When KTlSe2 (space group I-42d) is calculated with r2SCAN, the net moment is 0.00 μB/formula unit. We ran vdW-DF2 on Co2TiSi (space group Fm-3m) and found that its net moment is 2.0 μB/formula unit. When orthorhombic LiCu₂F₅ (space group No. 63) is calculated with r2SCAN (remark: other calculations of this phase find no net moment), the net moment is 2.0 μB/formula unit. When Mg4NiRhCo2Sb4 (space group I222) is calculated with PBEsol (remark: another spin order may be lower), the net moment is 1.72 μB/formula unit. We ran LDA on cubic VPt (space group No. 221) and found that its net moment is 1.53 μB/formula unit. We ran r²SCAN+SOC on tetragonal PdPtNi₂ (space group No. 123) and found that its net moment is 2.45 μB/formula unit. We ran r²SCAN+rVV10 on MgHg2Te3 (space group P3m1) and found that its net moment is 0.00 μB/formula unit. We ran LDA on monoclinic SnO₂ (space group No. 10) and found that its net moment is 0.00 μB/formula unit.